Compound	Symmetry	Theory	Result
Cu$_2$AuInS$_4$	I$\bar{4}$2m, tetragonal	DFT (r2SCAN)	lattice vibrational entropy at 50 K 52.0 J/(mol K); lattice vibrational entropy at 100 K 113.6 J/(mol K); lattice vibrational entropy at 200 K 212.8 J/(mol K); lattice vibrational entropy at 298 K 283.2 J/(mol K); lattice vibrational entropy at 600 K 416.8 J/(mol K); lattice vibrational entropy at 1000 K 517.6 J/(mol K)
La$_4$RuZn	C2/c, monoclinic	DFT (r2SCAN)	E_above_hull 86 meV/atom; cohesive energy 4.12 eV atom⁻¹; total density of states (TDOS) at E$_F$ 1.08 per eV per atom; bare Sommerfeld coefficient 15.30 mJ/(mol K²); crystal density 6.26 g/cm³